DFT results

According to r2SCAN, LiAgIn2Te4 in I-4 has a cell volume of 539.2 Å³ and a number of formula units Z of 2.
According to r2SCAN+rVV10, trifluorophenylboronic acid in P-1 has a unit cell volume of 318.4 Å³ and a number of atoms in the cell of 32.
According to PBEsol, EuNiSnGe2 in I4mm has a conventional cell volume (Z = 2) of 196.9 Å³ and a volume per atom of 19.69 Å³.
According to r2SCAN, IrPd2Te6 in P-31m has a volume of the conventional unit cell of 225.8 Å³, a number of atoms in the cell of 9 and a volume per atom of 25.09 Å³.
According to r2SCAN, InBNSb in R3m has a unit-cell volume (hexagonal axes) of 207.9 Å³ and a number of formula units Z of 3.
At the r2SCAN level, AgGaSnSe4 in I-4 shows a unit cell volume of 385.4 Å³ and a number of atoms in the cell of 14.
According to r2SCAN+D3(BJ), Ge2H6O2S in Cmcm has a cell volume V of 611.6 Å³, a number of formula units Z of 4 and a volume per atom of 13.90 Å³.
At the SOGGA level, TiWP2 in P-3m1 shows a unit cell volume of 56.81 Å³, a number of atoms in the cell of 4 and a volume per atom of 14.20 Å³.
At the vdW-DF3-opt2 level, K2PdSe10 in Pbam shows a cell volume V of 1471 Å³, a number of atoms in the cell of 52 and a volume per atom of 28.29 Å³.
At the PBEsol level, AcSCl in F-43m shows a cell volume V of 336.8 Å³ and a number of atoms in the cell of 12.
At the r2SCAN level, MgMn2Ni3Si3 in Pnma shows a unit cell volume of 456.1 Å³ and a number of formula units Z of 4.
At the LDA level, CdSnSeTe in P-6m2 shows a unit cell volume (8 atoms) of 263.2 Å³.
At the PET-OMAD-S (machine-learned potential) level, ordered Hf0.5Zr0.5TaSi in I4mm shows a volume of the conventional unit cell of 211.2 Å³ and a number of atoms in the cell of 12.
At the PBE level, zirconium monobromide in R3m shows a unit cell volume (hexagonal axes, 18 atoms) of 500.2 Å³.
According to MACE-MPA-0 (machine-learned potential), silver sulfide in P43212 has a cell volume V (12 atoms) of 251.9 Å³ and a volume per atom of 20.99 Å³.
At the r2SCAN level, Mn2NH in I-42d shows a unit-cell volume of 169.9 Å³ and a number of atoms in the cell of 16.